| Compound | Space group | Theory | Remark | Energy of mixing from Ga3P2As and In3P2As in the C222 structure [meV/atom] |
|---|---|---|---|---|
| In5GaP4As2 | P1 | r2SCAN+D3(BJ)-ATM | doubtful: it includes the strain energy of another functional's geometry | 10.31 |